Simulation summary

| Crystal | Symmetry | Functional | Result |
|---|---|---|---|
| tetragonal Ca2Pd5Ge2 | P4/mmm | DFT (r2SCAN) | plasma frequency ω_p 4.35 eV; Fermi-surface rms average of v_F 5.00 ×10⁵ m/s; ρ·λ 15.0 ×10⁻¹⁶ Ω m²; ħω_p,min 4.28 eV; largest intraband plasma frequency 4.48 eV; ρ_0λ along the best axis 14.8 ×10⁻¹⁶ Ω m² |
| orthorhombic BaAgAl2 | Cmcm | DFT (r2SCAN) | plasma frequency ω_p 4.04 eV; Fermi-surface rms average of v_F 5.86 ×10⁵ m/s; ρ·λ 18.8 ×10⁻¹⁶ Ω m²; ħω_p,min 3.25 eV; largest intraband plasma frequency 4.50 eV; ρ_0λ along the best axis 15.8 ×10⁻¹⁶ Ω m² |
| cubic Sc4O3N | Pm-3m | DFT (r2SCAN) | plasma frequency ω_p 6.36 eV; Fermi-surface rms average of v_F 7.20 ×10⁵ m/s; ρ·λ 8.89 ×10⁻¹⁶ Ω m² |
| orthorhombic ZrMn6Al6 | Imm2 | DFT (r2SCAN) | plasma frequency ω_p 1.71 eV; Fermi-surface rms average of v_F 2.16 ×10⁵ m/s; ρ·λ 39.3 ×10⁻¹⁶ Ω m²; ħω_p,min 1.47 eV; largest intraband plasma frequency 1.97 eV; ρ_0λ along the best axis 31.3 ×10⁻¹⁶ Ω m² |
| monoclinic Sc4Zn2Ga5 | P2/m | DFT (r2SCAN) | plasma frequency ω_p 3.86 eV; Fermi-surface rms average of v_F 3.97 ×10⁵ m/s; ρ·λ 14.6 ×10⁻¹⁶ Ω m²; ħω_p,min 3.16 eV; largest intraband plasma frequency 4.79 eV; ρ_0λ along the best axis 10.8 ×10⁻¹⁶ Ω m² |
| tetragonal NbRu5Si4 | P4/mmm | DFT (r2SCAN) | plasma frequency ω_p 5.38 eV; Fermi-surface rms average of v_F 6.40 ×10⁵ m/s; ρ·λ 11.8 ×10⁻¹⁶ Ω m²; ħω_p,min 3.72 eV; largest intraband plasma frequency 6.04 eV; ρ_0λ along the best axis 9.21 ×10⁻¹⁶ Ω m² |
| monoclinic Mg2PdAu2 | C2/m | DFT (r2SCAN) | plasma frequency ω_p 6.15 eV; Fermi-surface rms average of v_F 9.96 ×10⁵ m/s; ρ·λ 13.7 ×10⁻¹⁶ Ω m²; ħω_p,min 5.20 eV; largest intraband plasma frequency 6.61 eV; ρ_0λ along the best axis 12.2 ×10⁻¹⁶ Ω m² |
| trigonal La3MgCo8 | P3m1 | DFT (r2SCAN) | plasma frequency ω_p 1.77 eV; Fermi-surface rms average of v_F 1.78 ×10⁵ m/s; ρ·λ 30.2 ×10⁻¹⁶ Ω m²; ħω_p,min 0.85 eV; largest intraband plasma frequency 2.08 eV; ρ_0λ along the best axis 22.3 ×10⁻¹⁶ Ω m² |